DFT results

* Ba6Ga2TeO12 in Fmmm, orthorhombic: r2SCAN+rVV10 volume of the unit cell 1310 Å³, number of atoms in the cell 84
* L10 VRh: WC volume of the unit cell 26.54 Å³, number of formula units Z 1
* Ir6Cu3AlIn2 in C2/m, monoclinic: GGA-PBEsol volume of the unit cell 342.3 Å³, number of atoms in the cell 24, volume per atom 14.26 Å³
* Zr2TiNiSi4 in Pm: PET-OMat-S (machine-learned potential) volume of the unit cell (8 atoms) 124.6 Å³, volume per atom 15.57 Å³
* NiV2F12 in P2_1, monoclinic: r2SCAN+U+rVV10 volume of the unit cell (30 atoms) 355.5 Å³, volume per atom 11.85 Å³
* CsLaSnH in Cmcm, orthorhombic: r²SCAN volume of the unit cell (Z = 4) 521.4 Å³, volume per atom 32.59 Å³
* YInN2 in P-3m1, trigonal: GGA-PBEsol volume of the unit cell (12 atoms) 161.2 Å³
* B2 MnPd in Pm-3m, cubic: r²SCAN (remark: not the ground state) volume of the unit cell (Z = 1) 30.09 Å³, volume per atom 15.05 Å³
* NbMnP in Pnma, orthorhombic: GGA-PBEsol volume of the unit cell (Z = 4) 153.0 Å³, volume per atom 12.75 Å³
* HfSb2 in P4/nmm, tetragonal: TPSS volume of the unit cell (Z = 2) 144.4 Å³
* Y7Hf in Fm-3m: r²SCAN volume of the unit cell 1019 Å³, number of atoms in the cell 32, volume per atom 31.84 Å³
* Be5Fe2Al4 in C2/m, monoclinic: GGA-PBE volume of the unit cell (22 atoms) 249.1 Å³